Calculated properties

Crystal; Space group; System; Functional; Surface ionization energy [eV]; expt.
MgSO₄; I4₁/amd; (100)-oriented surface, 9.9 Å thick film; r2SCAN meta-GGA; 8.19; -
10H-ZnS; P63mc; (21-30) surface, ending in ZnS (out of Zn3S3) over half a plane of Zn4S4, Zn2S2 (out of Zn3S3) and Zn3S3, from the bulk band edges; r2SCAN meta-GGA; 6.34; ZnS (phase not stated): surface ionisation energy 7.5 eV